Simulation summary

Formula  Functional  Remark  Vibrational entropy at 300 K [k_B per atom]  Zero-point energy [meV/atom]
Si$_{43}$N$_{31}$H$_{26}$ glass (at.%, 1.986 g/cm3)  r2SCAN+rVV10  a learned potential made the glass  1.42  130
amorphous Zr50Pt35P15  r²SCAN  a learned potential made the glass  4.49  28.5
non-crystalline Fe$_{89}$Hf$_{11}$  r²SCAN  a learned potential made the glass; some cells are partly ordered  3.72  35.1
amorphous In88W12 oxide  r2SCAN+rVV10  a learned potential made the glass  2.71  62.4